DFT results

| formula | space group | case | theory | remark | result |
|---|---|---|---|---|---|
| Zr2O3 | Pnma | - | r2SCAN | - | mean Bader charge (Zr) 2.07 e; mean Bader charge (O) -1.38 e |
| a-O0.6Sr0.2Ti0.2 | - | Zr-on-Ti substitution, mean of the individual site values | HSE06 | this method missed its lab check; a learned potential made the glass; only 3 of 6 sites gave a value | vertical level above valence band (charge +1 to 0) 2.59 eV; vertical level below conduction band (charge +1 to 0) 2.15 eV |
| MgIn5Sn2 | Pbam | - | r2SCAN | - | field gradient Vzz (Mg) 0.40 ×10²¹ V/m²; field gradient's asymmetry (Mg) 0.07; quadrupole coupling size (Mg) 1.93 MHz; highest NQR line (Mg) 0.578 MHz; field gradient Vzz (Sn) 5.42 ×10²¹ V/m²; field gradient's asymmetry (Sn) 0.74 |
| fluorite-type LuH2 | Fm-3m | - | r2SCAN | - | phonon energy below which half of the resistivity at 77 K lies 15 meV |
| MgNiFe4O8 | R3m | - | r2SCAN | - | mean field temperature 727 K; Curie Weiss temperature -689 K; magnon bandwidth 157 meV |
| body-centered cubic Ta(1 0 0) surface | - | top layer Ta, then Ta | r2SCAN | - | tensile surface stress averaged over directions 1.6 N/m |
| Al3GaN2As2 | Cmm2 | - | vdW-DF-cx | - | calculated band gap 0.00 eV |
| chalcopyrite CuGaTe2(1 0 1) surface | I-42d | top layer Cu, then Te and, on the other side, top layer Te, then Ga | r2SCAN+rVV10 | - | mean surface energy 0.57 J/m²; mean tensile surface stress averaged over directions 0.2 N/m |
| GaRuO4 | P21/c | - | r2SCAN | - | mean Bader charge (Ga) 2.05 e; mean Bader charge (Ru) 2.19 e; mean Bader charge (O) -1.06 e |
| BeAs2 | C2/c | - | r2SCAN | - | nearest neighbours (Be–As) 2.21 Å |
| C7H9N2NaO6 | P-1 | free holes | HSE06 + SOC | - | highest power factor over relaxation time (300 K) 7.6 ×10¹⁰ W/(m K² s); highest power factor over relaxation time (600 K) 12 ×10¹⁰ W/(m K² s); highest power factor over relaxation time (900 K) 14 ×10¹⁰ W/(m K² s) |
| Zr2WAu | P4/mmm | - | M06-SX | - | calculated band gap 0.00 eV |
| ZrGa2 | I41/amd | - | r2SCAN | - | electrons per atom (filled shells, Zr 4d) 3.2; band centre from the Fermi level (filled shells, Zr 4d) -2.34 eV; electrons per atom (filled shells, Ga 4s) 1.1; band centre from the Fermi level (filled shells, Ga 4s) -6.62 eV; electrons per atom (filled shells, Ga 4p) 2.1; band centre from the Fermi level (filled shells, Ga 4p) -3.41 eV |
| Au3Al2RhS6 | C2/m | - | r2SCAN | - | static permittivity 10.6 |
| Zr6AuAg | I4/mmm | (100) surface, 4.5 Å film | r2SCAN | - | surface energy 1.57 J/m² |
| SrYScTe4 | P2/m | - | HSE06 | - | density 4.827 g/cm³; mean distance to the nearest neighbour 3.026 Å; lattice constant a 7.451 Å; lattice constant b 4.357 Å; lattice constant c 8.105 Å; β of the conventional cell 106.9 ° |
| Hf2Zr3S7Se3 | Cm | - | HSE06+D3 | - | calculated smallest direct gap 1.506 eV |
| HgBeTe2 | Pna21 | - | HSE06 | - | calculated band gap 1.89 eV |
| CuGeAsTe | R3m | - | r2SCAN | - | lowest optical phonon at the zone centre (negative if imaginary) 49.38 cm⁻¹ |
| Nb2Rh3Pd3 | Pmmm | - | r2SCAN | - | resistivity times mean free path along worst axis 24.4 ×10⁻¹⁶ Ω m² |
| NaTmZnS3 | R3m | - | HSE06 | 4f levels left out | calculated least direct gap 3.67 eV; calculated band gap with spin-orbit coupling 3.11 eV |
| Li2PtIn(1 0 0) surface | F-43m | top layer a half layer of LiIn, then LiPt | r2SCAN | - | outer atoms move out from slab middle (Li) -0.07 Å; outer atoms move out from slab middle (In) -0.24 Å |
| K3NaP2O6F2 | P-3m1 | free holes | r2SCAN + SOC | - | Seebeck coefficient at 900 K (doping 1e+18 per cm³) 781 μV/K; Seebeck coefficient at 900 K (doping 1e+19 per cm³) 583 μV/K; Seebeck coefficient at 900 K (doping 1e+20 per cm³) 385 μV/K; Seebeck coefficient at 900 K (doping 1e+21 per cm³) 188 μV/K |
| Fe8NiGa3 | P-1 | middle pair | r2SCAN | - | shortest distance between the two Ni atoms 3.301 Å |
| NbCo2Zn | P4/mmm | - | r2SCAN | - | states at the Fermi level per eV per atom of its element (Nb 4d) 0.71; states at the Fermi level per eV per atom of its element (Co 3d) 0.45; states at the Fermi level per eV per atom of its element (Zn 3d) 0.010 |
| BaV3O8 | P21/m | paired Ba-on-V and V-on-Ba antisites, charge: 0 | r2SCAN+U | ends as another defect, in which an exchanged atom lies far from the site that it was given | energy to exchange two nearby atoms 3.22 eV |
| CrMoN2 | P63/mmc | - | r2SCAN | - | elastic constant (C11) 529 GPa; elastic constant (C12) 156 GPa; elastic constant (C13) 117 GPa; elastic constant (C33) 611 GPa; elastic constant (C44) 122 GPa |
| Zr2Rh2Ga3 | C2/m | - | r2SCAN | - | field gradient Vzz (Zr) -3.82 ×10²¹ V/m²; field gradient's asymmetry (Zr) 0.05; quadrupole coupling size (Zr) 16.3 MHz; highest NQR line (Zr) 4.88 MHz; field gradient Vzz (Rh) 5.31 ×10²¹ V/m²; field gradient's asymmetry (Rh) 0.71 |
| SrAuZn | P-6m2 | - | r2SCAN | - | resistivity times mean free path along worst axis 20.0 ×10⁻¹⁶ Ω m² |
| double perovskite Cs2NaFeCl6 | - | - | r2SCANh | - | energy of formation -1.90 eV per atom |
| Ba2As2Se5 | P21 | - | r2SCAN+rVV10 | - | band centre from the valence band top (filled shells, Se 4p) -2.05 eV |
| LaVO4 | P21/c | V on La's site | DD-RSH-CAM | - | transition level above valence band (0/-1) 4.26 eV; transition level below conduction band (0/-1) 2.43 eV; transition level above valence band (-1/-2) 4.81 eV |